Task: estimate the r²SCAN result for Ag$_{2}$InAsS$_{4}$ (space group P1) (remark: signs depend on the cell's orientation).
Answer: ions' part of the Pockels coefficient (r11) 5.30 pm/V, ions' part of the Pockels coefficient (r32) 2.40 pm/V, ions' part of the Pockels coefficient (r43) 1.95 pm/V, ions' part of the Pockels coefficient (r31) 3.56 pm/V, ions' part of the Pockels coefficient (r12) 3.46 pm/V and ions' part of the Pockels coefficient (r53) 2.45 pm/V

Q: What does r²SCAN give for Zn$_{2}$TeS (space group P$\bar{4}$m2) (remark: signs depend on the cell's orientation)?
A: The ions' part of the Pockels coefficient (r51) is -0.24 pm/V and the ions' part of the Pockels coefficient (r13) is -0.16 pm/V.

Task: estimate the r²SCAN result for BaSi$_{2}$P$_{2}$ (space group P4$_{2}$mc) (remark: signs depend on the cell's orientation).
Answer: ions' part of the Pockels coefficient (r33) -0.19 pm/V, ions' part of the Pockels coefficient (r51) -0.03 pm/V and ions' part of the Pockels coefficient (r13) 0.09 pm/V

Q: What does r2SCAN and r2SCAN+rVV10 give for SrB$_{2}$Se$_{6}$ (space group Cmc2$_{1}$) (remark: signs depend on the cell's orientation)?
A: The ions' part of the Pockels coefficient (r51) is 1.15 pm/V, the ions' part of the Pockels coefficient (r23) is 0.66 pm/V, the ions' part of the Pockels coefficient (r33) is 0.00 pm/V, the ions' part of the Pockels coefficient (r42) is 0.19 pm/V and the ions' part of the Pockels coefficient (r13) is -0.52 pm/V.

Q: What does r2SCAN and r2SCAN+rVV10 give for Au$_{3}$TaTe$_{4}$ (space group P$\bar{4}$3m) (remark: signs depend on the cell's orientation)?
A: The ions' part of the Pockels coefficient (r41) is -0.77 pm/V.

Task: estimate the r²SCAN result for CaMg2CrN4 (space group Pmn21) (remark: signs depend on the cell's orientation).
Answer: ions' part of the Pockels coefficient (r33) 0.16 pm/V, ions' part of the Pockels coefficient (r13) -0.03 pm/V, ions' part of the Pockels coefficient (r51) 0.34 pm/V, ions' part of the Pockels coefficient (r23) 0.22 pm/V and ions' part of the Pockels coefficient (r42) 0.35 pm/V

Task: estimate the r²SCAN result for SrCaSi2P4 (space group I-4) (remark: signs depend on the cell's orientation).
Answer: ions' part of the Pockels coefficient (r63) -3.15 pm/V, ions' part of the Pockels coefficient (r41) -0.28 pm/V, ions' part of the Pockels coefficient (r13) 0.94 pm/V and ions' part of the Pockels coefficient (r51) 0.07 pm/V

Task: estimate the r2SCAN and r2SCAN+rVV10 result for MgCdTe2 (space group I-42d) (remark: signs depend on the cell's orientation).
Answer: ions' part of the Pockels coefficient (r63) -0.73 pm/V and ions' part of the Pockels coefficient (r41) -0.44 pm/V

Q: What does r2SCAN and r2SCAN+rVV10 give for SnOF2 (space group Pca21) (remark: signs depend on the cell's orientation)?
A: The ions' part of the Pockels coefficient (r23) is -2.77 pm/V, the ions' part of the Pockels coefficient (r13) is 2.22 pm/V, the ions' part of the Pockels coefficient (r33) is 1.87 pm/V, the ions' part of the Pockels coefficient (r42) is -0.77 pm/V and the ions' part of the Pockels coefficient (r51) is 0.12 pm/V.

Task: estimate the r²SCAN result for GeB$_{4}$O$_{7}$ (space group Pmn2$_{1}$) (remark: signs depend on the cell's orientation).
Answer: ions' part of the Pockels coefficient (r42) 3.19 pm/V, ions' part of the Pockels coefficient (r33) 3.33 pm/V, ions' part of the Pockels coefficient (r51) 2.18 pm/V, ions' part of the Pockels coefficient (r13) 2.14 pm/V and ions' part of the Pockels coefficient (r23) 1.91 pm/V

Q: What does r²SCAN give for GeO (space group P2$_{1}$2$_{1}$2$_{1}$) (remark: signs depend on the cell's orientation)?
A: The ions' part of the Pockels coefficient (r41) is -1.60 pm/V, the ions' part of the Pockels coefficient (r52) is -0.32 pm/V and the ions' part of the Pockels coefficient (r63) is 0.57 pm/V.

Q: What does r²SCAN give for lithium gallosilicate bromide sodalite (Li$_{4}$Ga$_{3}$Si$_{3}$O$_{12}$Br) (remark: signs depend on the cell's orientation)?
A: The ions' part of the Pockels coefficient (r41) is -0.24 pm/V.

Q: What does r²SCAN give for GaOF (space group P4$_{1}$2$_{1}$2) (remark: signs depend on the cell's orientation)?
A: The ions' part of the Pockels coefficient (r41) is 0.13 pm/V.

Task: estimate the r²SCAN result for hexagonal KLiSO$_{4}$ (remark: signs depend on the cell's orientation).
Answer: ions' part of the Pockels coefficient (r33) -0.76 pm/V, ions' part of the Pockels coefficient (r51) 0.21 pm/V, ions' part of the Pockels coefficient (r13) 0.15 pm/V and ions' part of the Pockels coefficient (r41) -0.12 pm/V

Q: What does r²SCAN give for Ag$_{3}$(SeO$_{4}$)F (space group P$\bar{4}$3m) (remark: signs depend on the cell's orientation)?
A: The ions' part of the Pockels coefficient (r41) is -1.74 pm/V.

Task: estimate the r²SCAN result for Mg$_{2}$MoO$_{4}$(SeO$_{3}$) (space group P2$_{1}$) (remark: signs depend on the cell's orientation).
Answer: ions' part of the Pockels coefficient (r52) -0.96 pm/V, ions' part of the Pockels coefficient (r12) -0.59 pm/V, ions' part of the Pockels coefficient (r32) -0.78 pm/V, ions' part of the Pockels coefficient (r61) -0.50 pm/V, ions' part of the Pockels coefficient (r41) -0.60 pm/V and ions' part of the Pockels coefficient (r63) -0.45 pm/V

Q: What does r²SCAN give for chalcopyrite Ga2AsP (space group I-42d) (remark: signs depend on the cell's orientation)?
A: The ions' part of the Pockels coefficient (r41) is -0.66 pm/V and the ions' part of the Pockels coefficient (r63) is -0.67 pm/V.

Task: estimate the r²SCAN result for Al1 La3 S7 Zn1 (space group P6_3) (remark: signs depend on the cell's orientation).
Answer: ions' part of the Pockels coefficient (r33) 0.94 pm/V, ions' part of the Pockels coefficient (r13) -0.97 pm/V, ions' part of the Pockels coefficient (r51) 0.03 pm/V and ions' part of the Pockels coefficient (r41) -0.16 pm/V

Q: What does r²SCAN give for Ti$_{3}$Ni$_{4}$Bi$_{2}$Sb$_{2}$ (space group I$\bar{4}$2m) (remark: signs depend on the cell's orientation)?
A: The ions' part of the Pockels coefficient (r41) is -0.47 pm/V and the ions' part of the Pockels coefficient (r63) is -0.52 pm/V.

Q: What does r²SCAN give for LiNdTi$_{2}$O$_{6}$ (space group Pmc2$_{1}$) (remark: signs depend on the cell's orientation)?
A: The ions' part of the Pockels coefficient (r33) is -15.9 pm/V, the ions' part of the Pockels coefficient (r51) is -12.7 pm/V, the ions' part of the Pockels coefficient (r13) is -6.99 pm/V, the ions' part of the Pockels coefficient (r23) is -5.95 pm/V and the ions' part of the Pockels coefficient (r42) is -5.69 pm/V.

Q: What does r²SCAN give for huntite-type TmAl$_{3}$(BO$_{3}$)$_{4}$ (remark: signs depend on the cell's orientation)?
A: The ions' part of the Pockels coefficient (r11) is 0.64 pm/V and the ions' part of the Pockels coefficient (r41) is 0.11 pm/V.

Task: estimate the r²SCAN result for Te$_{2}$SO$_{4}$F$_{6}$ (space group P2$_{1}$2$_{1}$2$_{1}$) (remark: signs depend on the cell's orientation).
Answer: ions' part of the Pockels coefficient (r41) -1.87 pm/V, ions' part of the Pockels coefficient (r63) -0.07 pm/V and ions' part of the Pockels coefficient (r52) 0.29 pm/V

Task: estimate the r2SCAN and r2SCAN+rVV10 result for CdSb2 (space group Pna21) (remark: signs depend on the cell's orientation).
Answer: ions' part of the Pockels coefficient (r42) 0.66 pm/V, ions' part of the Pockels coefficient (r13) -0.16 pm/V, ions' part of the Pockels coefficient (r51) -0.28 pm/V, ions' part of the Pockels coefficient (r33) -0.12 pm/V and ions' part of the Pockels coefficient (r23) -0.43 pm/V

Task: estimate the r²SCAN result for Li8GeO6 (space group P63cm) (remark: signs depend on the cell's orientation).
Answer: ions' part of the Pockels coefficient (r33) 1.00 pm/V, ions' part of the Pockels coefficient (r13) -0.70 pm/V and ions' part of the Pockels coefficient (r51) -0.54 pm/V